Calculated properties

As3 N1 Ti5 (space group P6₃/mcm) by r²SCAN → d_NN(Ti–N) 2.14 Å, d_NN(Ti–As) 2.59 Å
AgNO3 (space group R3c) by r²SCAN → position of the strongest Raman peak 1055 cm^-1, percentage of the total Raman spectral area in the strongest line 44, scattering efficiency of the most intense Raman band 1100 ×10⁻⁹ per cm per sr, spectrally integrated Raman efficiency (all bands) 2400 ×10⁻⁹ per cm per sr, average electronic dielectric constant 3.42
SC16 GaAs, temp. 300 K by r²SCAN → 100 × F_cubic/F_harmonic at classical thermal displacements 17, Γ_4ph as a percentage of Γ_total for heat-carrying phonons 6, coherences' conductivity κ_C as a percentage of total lattice thermal conductivity 2
Al3 Ge1 Rb1 Sb2 (space group C2/c) by HSE → formation energy -0.2 eV atom⁻¹
As2 Ge1 Ni7 Sn2 (space group I4/mmm) by r²SCAN → optical dielectric constant (real part, 633 nm) -9.5, Im(ε) at 633 nm 24
Ag1 S2 Se1 Sr1 Y1 (space group Cmcm) by r²SCAN → d_NN(Ag–S) 2.49 Å, d_NN(Ag–Se) 2.62 Å, d_NN(Y–S) 2.79 Å, d_NN(Sr–Se) 3.06 Å
Mg2InSbN4 (space group Pmn21), Mg on In's site, in equilibrium with the phases into which the crystal would decompose by r²SCAN with HSE06 band edges → formation energy (charge +2, Fermi level at VBM) 1.35 eV, formation energy (charge 0, Fermi level at VBM) 1.52 eV, formation energy (charge -1, Fermi level at VBM) 2.08 eV
Ti2GaGe3 (space group Amm2), +0.8% biaxial strain in the (001) plane by r²SCAN → maximum distance from Ge to its first-shell neighbors 3.220 Å, out-of-plane strain normal to (001) -0.457 %